First-principles data

With r2SCAN+U, we obtain for tetragonal CrRuO₄ (I4₁md, tetragonal) an interband ε2 at 3 eV of 3.9 and an interband ε2 at 5 eV of 6.1. Calculations on a Pd(100)/PtS(101) stack with r2SCAN+rVV10 with HSE06 band edges (remark: this method failed a lab check: a barrier's change between two metals on one substrate) yield an n-type barrier height of 0.799 eV and a p-type barrier height of 0.767 eV. Calculations on monoclinic Ru₂GeP (P2₁/c, monoclinic) with r2SCAN meta-GGA (remark: metallic, and in good metals electrons carry most of the heat) yield a Pugh's ratio B/G of 2.10, a speed of longitudinal sound waves of 6.24 km s⁻¹, a transverse wave speed cT of 3.37 km s⁻¹, an average acoustic velocity of 3.76 km s⁻¹, a characteristic Debye temperature Θ of 464 K and a κL,min of 1.2 W/mK. With r2SCAN+rVV10, we obtain for monoclinic Ba₂SrIn₂As₄ (C2/m, monoclinic) an electron effective mass of 0.29 m_e. Calculations on HgTiO3 (R3c) with r2SCAN meta-GGA yield a modulus of elasticity in shear of 62 GPa and an elastic modulus of 164 GPa. With r2SCAN with HSE06 band edges, we obtain for a S vacancy defect in rhombohedral ZnAlAsS (R3m, rhombohedral) (optimal growth conditions for forming the defect) (remark: further charges may be stable) a charge-state +2 formation energy (EF at the VB maximum) of 0.64 eV, a charge-state +1 formation energy (EF at the VB maximum) of 1.58 eV, a charge-state 0 formation energy (EF at the VB maximum) of 2.17 eV, a charge-state -1 formation energy (EF at the VB maximum) of 4.06 eV, a charge-state -2 formation energy (EF at the VB maximum) of 5.83 eV and a charge-state -3 formation energy (EF at the VB maximum) of 8.70 eV. With r2SCAN+rVV10 with HSE06 band edges, we obtain for interstitial Cl in Cs2LiScCl6 (R-3m) an emission FWHM at 300 K for electron capture in charge state 0 of 0.66 eV. Experiment gives ZnS (phase not stated) an electron mass of 0.28 m_e (300 K). With rVV10, we obtain for 9R-ZnS (R3m) an electron effective mass of 0.16 m_e. Calculations on rhombohedral MgSrF₂ (R-3m, rhombohedral) with DFT-LDA yield a lowest zone-centre optic mode frequency (negative when imaginary) of 85.98 1/cm. With r2SCAN+rVV10 shifted to the HSE06 gap, we obtain for monoclinic Hg₃PI₃ (Pm, monoclinic) a calculated energy difference ΔE (absorption onset minus band gap) of 0.03 eV, a direct optical absorption onset E_onset at 10 μm⁻¹ of 2.36 eV, an α at 589 nm (direct transitions only) of 6.3 per μm and an ideal solar cell efficiency η (thickness L = 0.5 μm, direct absorption) of 28.9 %. Calculations on a neutral O vacancy defect in hexagonal Ba₃SrNb₂O₉ (P6₃/m, hexagonal) (Wyck. 6h, x/a = 0.48, y/b = 0.04, z/c = 0.25, O-rich chemical potentials) with r2SCAN meta-GGA yield an E_form of 5.64 eV. With r2SCAN meta-GGA, we obtain for orthorhombic Pb₅ZnGa₆S₁₅ (Ama2, orthorhombic) an average Bader volume of Pb of 25.5 Å³, an average Bader volume of Zn of 13.4 Å³, an average Bader volume of Ga of 12.2 Å³ and an average Bader volume of S of 28.3 Å³.